Calculated properties

NEVPT2 predicts that high-pressure clinoenstatite (MgSiO$_3$) (space group No. 15) has a d–d excitation energy to the ³T_2(F) state of nickel(II) of 1.07 eV, a Ni²⁺ ³A_2 → ³T_1(F) transition energy of 1.82 eV and a Ni²⁺ ³T_1(P) band position of 3.41 eV.